Simulation summary

[DD-RSH-CAM, as a correction to r²SCAN] monoclinic ordered Ba1.5Sr0.5NF(010) surface in Cm: depth of the DD-RSH-CAM conduction band minimum below the vacuum level = -0.19 eV, ionisation energy of the most stable surface (DD-RSH-CAM) = 2.77 eV